Calculated properties

| crystal | space group | functional | remark | result |
|---|---|---|---|---|
| AgCuCo | P3m1 | PET-OMat-S (machine-learned potential) | not the ground state | unit-cell volume 40.94 Å³; number of formula units Z 1 |
| Li3AuZnAlAs3 | C2221 | HSE06 hybrid DFT | - | unit-cell volume 636.8 Å³; number of atoms in the cell 36 |
| KTlI2 | P-3m1 | RPBE | - | unit-cell volume 203.7 Å³; number of formula units Z 1 |
| Cu3AuAg8 | C2/m | EAM (force field) | - | unit-cell volume (24 atoms) 382.6 Å³ |
| ZrFe5O3 | P31m | r2SCAN meta-GGA | - | unit-cell volume 103.2 Å³; number of atoms in the cell 9; volume per atom 11.47 Å³ |
| HfMoSi | Pnma | PET-OMat-S (machine-learned potential) | - | unit-cell volume 199.4 Å³; number of atoms in the cell 12 |
| Al3GaN4 | P3m1 | DFT (PBEsol) | - | unit-cell volume 85.52 Å³; number of formula units Z 1 |
| SiGe5 | I-4m2 | GFN1-xTB (tight binding) | - | unit-cell volume (12 atoms) 287.2 Å³; volume per atom 23.94 Å³ |
| Zr2Ti3N5 | I4/mmm | DFT (PBEsol) | - | unit-cell volume 209.0 Å³; number of formula units Z 2 |
| Ag3ClBr2 | P-3m1 | DFT (PBE) | - | unit-cell volume (6 atoms) 143.7 Å³ |
| WPd2Cu | Fmmm | DFT (PBEsol) | doubtful: it relaxed to a cell whose proportions differ from the given one's by over 8% | unit-cell volume 222.4 Å³; number of atoms in the cell 16 |
| Tl2Te | C2/c | vdW-DF-cx | - | unit-cell volume 4261 Å³; number of atoms in the cell 132 |